When TaVMoC₂ (space group R3m) is calculated with r2SCAN meta-GGA, the lowest optical phonon at the zone centre (negative if imaginary) is 107.5 cm⁻¹.

When AlCrF5 (space group P-1) is calculated with r²SCAN+U, the theoretical least direct gap is 3.50 eV.